[SevenNet-l3i5 (machine-learned potential)] AlRu3Ta2 (space group No. 65) (remark: doubtful: it relaxed to a cell whose proportions differ from the given one's by over 8%): softest optical mode frequency at q = 0 (negative if unstable) = 46.16 cm⁻¹
[MACE-MPA-0 (machine-learned potential)] CsK3Au2As2 (space group Pm): softest optical mode frequency at q = 0 (negative if unstable) = 34.40 cm⁻¹
[PBEsol] MgS6Zn5 (space group No. 25): softest optical mode frequency at q = 0 (negative if unstable) = 54.29 cm⁻¹, relative permittivity εr (electronic contribution, averaged over directions) = 5.722, Tr(κL)/3 at 300 K = 19.63 W/m-K, average lattice thermal conductivity of the isotopically pure crystal at 300 K = 20.56 W/m-K, n∞ (orientational average) = 2.392
[PBEsol] NiCu2Al (space group P4/mmm): softest optical mode frequency at q = 0 (negative if unstable) = 177.1 cm⁻¹, phonon-limited in-plane resistivity ρab at 300 K = 6.111 μΩ·cm, phonon resistivity ρph parallel to c at T = 300 K = 9.056 μΩ·cm, electron-phonon interaction constant lambda = 0.223, electronic MFP λe (T = 300 K) = 12.90 nm